According to r2SCAN+U+rVV10, CrBiO₄ in P2/c, monoclinic has an electronic density of states N(EF) with SO coupling of 0.05 per eV per atom.
According to r2SCAN, Fe₄Hf₄Si₇ in I4/mmm, tetragonal has a B0 of 170 GPa.
At the r2SCAN + spin-orbit coupling level, Y₂Se₃ (diyttrium triselenide) in Fddd, orthorhombic shows an a-axis electrical conductivity per relaxation time σ/τ of the undoped material at 900 K of 0.00065 ×10¹⁸ per Ω m s, an undoped electrical conductivity over relaxation time along the b axis at 900 K of 0.00070 ×10¹⁸ per Ω m s and an undoped conductivity σ along lattice vector c divided by scattering time τ at 900 K of 0.00057 ×10¹⁸ per Ω m s.
At the r2SCAN level, Y5Ge3 in P63/mcm shows a linear thermal expansion coefficient αa at 300 K of 8.6 ppm/°C, an axial thermal expansivity (1/b)(db/dT) at 300 K of 8.6 ppm/°C and a linear thermal expansion coefficient along the c axis at 300 K of 13.6 ppm/°C.
At the r2SCAN+rVV10 level, AuCuF₅ in C2/c, monoclinic (remark: elastically unstable) shows an elastic stiffness constant C44 of 16.6 GPa, an elastic stiffness constant C55 of 26.1 GPa, an elastic stiffness constant C66 of -0.9 GPa, an elastic stiffness constant C15 of 3.8 GPa, an elastic stiffness constant C25 of 9.0 GPa and an elastic stiffness constant C35 of -5.5 GPa.
According to r2SCAN+U and HSE06, FeBi₂F₈ in C2/m, monoclinic has an electronic contribution to the dielectric constant of 2.85, an ε_ionic of 15.5, a refr. index of 1.69, a birefringence of 0.029, a reflectance in the transparent region below the gap of 0.065 and a high-frequency polarizability α∞ of 14.6 Å³ per formula unit.
According to r2SCAN, Mg₃Te₂S in Cc, monoclinic ((001) biaxial strain, ε = +0.75%) has a lowest Γ-point phonon frequency excluding acoustic modes (imaginary reported as negative) of 48.39 cm-1, a direction-averaged optical dielectric constant of 4.695 and a long-wavelength index of refraction (isotropic average) of 2.167.
At the r2SCAN+U level, a (010)-oriented surface of MoScO₄ in Pbcn, orthorhombic (terminated by 2 O, with Mo beneath) shows an outward displacement of the outermost O atoms relative to the slab centre of 0.01 angstrom.
According to AMSET without the carriers' screening of phonons (r2SCAN's bands fitted to HSE06's, with spin-orbit coupling), InSbSe in Pm, monoclinic has an AMSET thermopower at n = 10¹⁹ cm⁻³ and T = 600 K of -278 μV K⁻¹, an electron POP scattering rate at 600 K (undoped crystal) of 71.1 per ps, a relative contribution of polar optical phonons to electron scattering in the pure crystal at 600 K of 90 % and an electrical conductivity σ calculated with AMSET for 10¹⁹ cm⁻³ electron doping at 600 K of 77 S/cm.
In experiments on LaCo5 (CaCu5 type, P6/mmm), the saturation magnetisation is 0.92 T (4.2 K). At the r2SCAN level, LaCo5 in Imma shows a Js of 1.02 T and a DOS spin polarization at EF of -64 %.
According to r2SCAN with HSE06 band edges, a native oxygen interstitial in ScLi₂IO₆ in R3, rhombohedral (atomic chemical potentials pinned by the products of host decomposition) has a defect formation energy at the valence band maximum (q = 0) of 2.53 eV, a defect formation energy at the valence band maximum (q = -1) of 6.39 eV and a defect formation energy at the valence band maximum (q = -2) of 9.51 eV.
According to r2SCAN with HSE06 band edges, In on Hf's site in CuInHfS4 in Imma (in the growth that favours it most) has a defect formation energy at the valence band maximum (q = 0) of 0.86 eV and a defect formation energy at the valence band maximum (q = -1) of 0.88 eV.